First-principles data

Formula  Symmetry  System  Theory  Remark  Result  observed
Ga2Te5 (101)/SrTiO3 (110) heterojunction  -  -  r2SCAN+rVV10 with HSE06 band edges  -  valence offset (film less substrate) 2.56 eV; conduction offset (film less substrate) 0.72 eV  -
troilite iron(II) sulfide  -  -  r2SCAN  -  net moment 0.00 μB/atom  -
Cu2BeSiSe4  I-42m  F on Se's site  HSE06  -  transition level above valence band (+1/-1) 0.60 eV; transition level below conduction band (+1/-1) 1.10 eV  -
α-sodium azide  -  -  r2SCAN  -  energy above hull 0.0 meV/atom; cohesive energy 3.99 eV/atom; density 1.93 g/cm³  NaN3 (hexagonal, R-3m): density = 1.846 g/cm³ (293 K)
Cu2SnS3  Cc  at 300 K  r2SCAN  -  frequency below which heat is carried (50%) 33 cm-1; frequency below which heat is carried (90%) 73 cm-1  -
Cs2CeTa2O7  C2/m  -  HSE06  -  sizes of the largest moments within atomic spheres (Ce) 0.96 μB  -
hexagonal Zr5RhSb3  P6_3/mcm  -  r2SCAN  -  absorption of a small sphere in water (400 to 700 nm) 13 μm²/μm³; absorption of a small sphere in water (700 to 1350 nm) 5.0 μm²/μm³  -
AgAl5Te8  P-42m  holes  HSE06+SOC  -  Seebeck coefficient at 600 K (doping 1e+18 per cm³) 692 μV/K; Seebeck coefficient at 600 K (doping 1e+19 per cm³) 494 μV/K; Seebeck coefficient at 600 K (doping 1e+20 per cm³) 296 μV/K; Seebeck coefficient at 600 K (doping 1e+21 per cm³) 108 μV/K  -
orthorhombic Cd3ZnTe2Se2  Fmm2  P1 order with 67% unlike pairs  HSE06  doubtful: it includes the strain energy of another functional's geometry  energy relative to the C2 order 7.482 meV/atom  -
HfMo2/diamond (111)  -  -  r2SCAN  -  interface energy 2.92 J/m²  -
triclinic FeTa2F12  P-1  -  HSE06  -  computed least direct gap 3.82 eV; computed band gap with spin-orbit coupling 3.69 eV  -
Ba2MgAu7  P-4m2  -  r2SCAN  -  electrons per atom (filled shells, Ba 5p) 6.0; band centre from the Fermi level (filled shells, Ba 5p) -13.77 eV; electrons per atom (filled shells, Au 5d) 9.8; band centre from the Fermi level (filled shells, Au 5d) -4.38 eV  -
MgZnO2  Pmc21  -  r2SCAN  -  thermal expansion at 300 K (a) 5.5 ppm/K; thermal expansion at 300 K (b) 6.1 ppm/K; thermal expansion at 300 K (c) 2.5 ppm/K  -
Nd3Si2O8Cl  Pnma  -  r2SCAN  -  field gradient Vzz (Si) 2.46 ×10²¹ V/m²; field gradient's asymmetry (Si) 0.89; field gradient Vzz (Cl) -4.98 ×10²¹ V/m²; field gradient's asymmetry (Cl) 0.80; quadrupole coupling size (Cl) 9.83 MHz; highest NQR line (Cl) 5.41 MHz  -
orthorhombic BeZn2Te3  Imm2  (100) facet, 6.3 Å film  MS0  -  surface electron affinity 3.60 eV  -
orthorhombic YGa  Cmcm  -  r2SCAN  -  unscreened plasma energy of free electrons 3.23 eV; least unscreened plasma energy over polarisations 2.60 eV; lowest plasmon 13.41 eV; sunlight absorbed by an opaque piece 52 %; daylight through a 10 nm film 35 %; width of hyperbolic range 0.00 eV  -